{"formula": "R-3m Pt3Te4(0001)/P3121 Te(10-10)", "xc": "r²SCAN+rVV10", "remark": "this method failed a lab check: work of separation", "work of separation [J/m²]": 0.32}
{"formula": "P6/mmm SrPd5(0001)/Fm-3m LaTe(100)", "xc": "r²SCAN+rVV10", "work of separation [J/m²]": 2.81, "shortest distance across [Å]": 2.55, "contact potential [eV]": 2.27}
{"formula": "R-3m Sb2Te3(0001)/Pnnm FeP2(010)", "xc": "r²SCAN+rVV10", "work of separation [J/m²]": 0.35, "shortest distance across [Å]": 2.71, "interface dipole [eV]": -0.72}
{"formula": "Ag(001)/TaN-terminated Ta2N(10−11) (ε-Fe2N structure) stack", "xc": "r²SCAN+rVV10", "work of separation [J/m²]": 1.94, "work of adhesion (at most twice the metal's surface energy) [J/m²]": 1.94, "contact angle [degrees]": 60.1, "spacing [Å]": 2.11}
{"formula": "P-3m1 NiTe2(0001)/Fd-3m HfMo2(111)", "xc": "r²SCAN+rVV10", "work of separation [J/m²]": 2.80, "shortest distance across [Å]": 2.63, "contact potential [eV]": 1.02}
{"formula": "Pna21 MgSiN2(100)/Pmc21 ScAlN2(010) [wurtzite (10-10)]", "xc": "r²SCAN+rVV10", "work of separation [J/m²]": 3.82, "shortest distance across [Å]": 1.82, "interface dipole [eV]": 1.92}
{"formula": "In(101)/Ta-terminated Ta2N(0001) (ε-Fe2N structure) stack", "xc": "r²SCAN+rVV10", "work of separation [J/m²]": 3.04, "work of adhesion (at most twice the metal's surface energy) [J/m²]": 1.03, "contact angle [degrees]": 0, "spacing [Å]": 2.39}
{"formula": "Fm-3m Ir(111) on R-3c AlF3(0001)", "xc": "r²SCAN+rVV10", "remark": "this method failed a lab check: work of separation", "work of separation [J/m²]": 0.70}